First-principles data

Compound & Symmetry & Method & Result \\
\hline
CaAg2Ge2 & I4/mmm & r2SCAN meta-GGA & volume of the unit cell (10 atoms) 203.6 Å³ \\
AlInN$_{2}$ & P3m1, No. 156 & PET-OMat-S (machine-learned potential) & unit cell volume 53.00 Å³; number of formula units Z 1 \\